Hg2CdSSe2 in Cmc21 by r2SCAN -> softest optical mode frequency at q = 0 (negative if unstable) 19.90 1/cm, mean κ_lat (T = 300 K) 0.556 W/(m·K), mean phonon thermal conductivity κph at 300 K, excluding phonon-isotope scattering 0.557 W/(m·K)
PbRb2GeO4 in Pmmn by r2SCAN -> energy above the ground-state hull 25 meV/atom, cohesion energy 4.15 eV/atom, mass per unit volume 5.54 g/cm3, formation enthalpy with spin-orbit coupling -1.675 eV/atom
ordered Ta0.25Nb0.75B in Pm-3m, uniaxial [110] strain of +1.6%, laterally clamped by LDA -> density of electronic states g(E) within roughly 0.2 eV on either side of the Fermi level 0.223 states/eV per atom
ordered Zr0.5Ti0.5Co2 in F-43m by r2SCAN -> spectral position of the reflectivity minimum 560 nm, R_min at the reflectivity dip 56 %
Hf3Mn4Si4 in Immm by r2SCAN -> ρλ product along the least favorable axis 110 ×10⁻¹⁶ Ω m²
SrMg2I6 in C2/m by r2SCAN shifted to the HSE06 gap with spin–orbit coupling -> refractive index at 589 nm for light polarized at 34° to a 2.02, index of refraction along b at a wavelength of 589 nm 2.06, n at 589 nm along the indicatrix axis 46° from the crystallographic c axis 2.06
Ta3Ti5Ba3LiO21 in Cmc21, (110) slab by r2SCAN -> surface formation energy 1.19 J/m2
MoZn2Al in P4/mmm by PET-OMAD-S (machine-learned potential) -> GH 67.82 GPa, Young's modulus (Voigt–Reuss–Hill average) 175.5 GPa, elastic constant C11 183.6 GPa, elastic constant C12 138.8 GPa, elastic constant C13 103.3 GPa, elastic constant C33 218.5 GPa
C3H6N8O6 in P-1, at 1 GPa by r2SCAN+D3(BJ) (remark: without LO-TO splitting) -> highest-frequency Γ mode without LO–TO splitting 3618 1/cm
BaAg2GeS4 in I-42m, holes by HSE06 with spin–orbit coupling -> thermoelectric power (TEP) at 300 K with doping of 1e+18 per cubic centimetre 418 uV/K, thermoelectric power (TEP) at 300 K with doping of 1e+19 per cubic centimetre 226 uV/K, thermoelectric power (TEP) at 300 K with doping of 1e+20 per cubic centimetre 77 uV/K, thermoelectric power (TEP) at 300 K with doping of 1e+21 per cubic centimetre 40 uV/K
SrBi2Nb2O9 in Cmc21 by r2SCAN -> magnitude of the Bi quadrupole coupling constant 493 MHz, highest-frequency Bi NQR line 80.8 MHz, main component Vzz of the EFG tensor at Nb -6.01 ×10²¹ V/m², asymmetry parameter of the electric field gradient at Nb 0.89, magnitude of the Nb quadrupole coupling constant 46.5 MHz, highest-frequency Nb NQR line 7.23 MHz
monoclinic Bi2O3, Va_O center, 4e (0.28, 0.2, 0.21) by r2SCAN with HSE06 band edges (remark: further charges may be stable) -> photoluminescence linewidth at 300 K for recombination of a valence-band hole with the defect in charge state 0 0.49 eV
amorphous Ta72Si21Ti7 oxide by r2SCAN+rVV10 (remark: a learned potential made the glass) -> isochoric specific heat capacity from harmonic phonons at 100 K 0.142 J g⁻¹ K⁻¹, isochoric specific heat capacity from harmonic phonons at 150 K 0.209 J g⁻¹ K⁻¹, isochoric specific heat capacity from harmonic phonons at 200 K 0.262 J g⁻¹ K⁻¹, isochoric specific heat capacity from harmonic phonons at 250 K 0.303 J g⁻¹ K⁻¹, isochoric specific heat capacity from harmonic phonons at 300 K 0.335 J g⁻¹ K⁻¹, isochoric specific heat capacity from harmonic phonons at 400 K 0.379 J g⁻¹ K⁻¹
Y8CSe3S4 in R-3m by HSE06 -> computed energy gap 0.00 eV
LaZn3Al in Cmme by r2SCAN -> 400–700 nm absorption cross section per volume of a sphere in water in the small-particle limit 15 μm²/μm³, 700–1350 nm absorption cross section per volume of a sphere in water in the small-particle limit 6.5 μm²/μm³
Ag3CsS2 in C2/m, hole transport by r2SCAN with spin–orbit coupling (remark: The undoped crystal's own electrons and holes change the coefficient by 10 μV/K or more up to 10¹⁸ per cm³ at 600 K and up to 10¹⁹ at 900 K, and the second set's often at heavier doping and lower temperature too. Those values, of which some even have their sign reversed, hang on the gap, and on giving electrons and holes the same relaxation time. r2SCAN usually makes a gap too narrow. HSE06 gives these bands a gap of 1.31 eV) -> maximum power factor per unit relaxation time (PF/τ) at 300 K 12 ×10¹⁰ W/(m K² s), maximum power factor per unit relaxation time (PF/τ) at 600 K 24 ×10¹⁰ W/(m K² s), maximum power factor per unit relaxation time (PF/τ) at 900 K 34 ×10¹⁰ W/(m K² s)